With r²SCAN+rVV10, we obtain for In₂Nb₃Tc₃Te₆ (P6̄) a density of 7.32 g/cm³, an energy above competing phases of 47 meV/atom and a cohesive energy of 4.71 eV/atom. Calculations on Au₇K₈ (Pm3̄m) with DFT-PBE yield a density of 5.39 g/cm³, an energy above competing phases of 21 meV/atom, a cohesive energy of 2.16 eV/atom and a states at Fermi level of 0.29 per eV per atom. With DFT-r2SCAN, we obtain for LaCo2Al9 (P6/mmm) a density of 4.06 g/cm³, an energy above competing phases of -16 meV/atom, a cohesive energy of 4.23 eV/atom and a states at Fermi level of 0.30 per eV per atom. With DFT-r2SCAN, we obtain for GeLi₂Ni (F4̄3m) a density of 5.00 g/cm³, a cohesive energy of 3.27 eV/atom and a states at Fermi level of 0.41 per eV per atom. With r²SCAN+U, we obtain for wolframite-type MnO₄Re (P2/c) a density of 7.41 g/cm³, an energy above competing phases of 13 meV/atom and a states at Fermi level of 0.31 per eV per atom. With DFT-PBE, we obtain for F₆Li₂Nb (P3̄1m) a density of 3.56 g/cm³, an energy above competing phases of 47 meV/atom and a cohesive energy of 4.90 eV/atom. With r²SCAN+rVV10, we obtain for NNbS (P3m1) a density of 4.66 g/cm³ and a cohesive energy of 5.91 eV/atom. With DFT-r2SCAN, we obtain for NiO₃Se (Pnma) a density of 5.66 g/cm³ and a cohesive energy of 4.12 eV/atom. Calculations on AcBa₂O₆Ta (I4/m) with DFT-r2SCAN yield a density of 7.71 g/cm³ and a cohesive energy of 6.58 eV/atom. Calculations on LuMoN₃ (Pna2₁) with r²SCAN+rVV10 yield a density of 8.93 g/cm³, an energy above competing phases of 50 meV/atom and a cohesive energy of 6.11 eV/atom. With DFT-r2SCAN, we obtain for Hf2Ti4ZnAl (I4/mmm) a density of 7.59 g/cm³, an energy above competing phases of 56 meV/atom, a cohesive energy of 4.73 eV/atom and a states at Fermi level of 1.01 per eV per atom. When O3PbZr (Pbam) is measured, the density is 8.3 g/cm³. Calculations on O₃PbZr (R3̄) with DFT-r2SCAN yield a density of 6.58 g/cm³, an energy above competing phases of 71 meV/atom and a cohesive energy of 6.08 eV/atom. Calculations on CoF₈Mn (Imm2) with r²SCAN+U yield a density of 3.96 g/cm³ and an energy above competing phases of 34 meV/atom. Calculations on pyrochlore Bi₂O₇Pt₂ with r²SCAN+rVV10 yield a density of 10.89 g/cm³, an energy above competing phases of 19 meV/atom and a cohesive energy of 4.42 eV/atom. Calculations on Mg₂RuY₂ (I4/mmm) with DFT-r2SCAN yield a density of 4.56 g/cm³, an energy above competing phases of -8 meV/atom, a cohesive energy of 3.84 eV/atom and a states at Fermi level of 0.47 per eV per atom. Calculations on Cu₃O₁₂Ra₄Te (C2/m) with DFT-r2SCAN yield a density of 8.29 g/cm³, an energy above competing phases of 30 meV/atom and a cohesive energy of 4.40 eV/atom.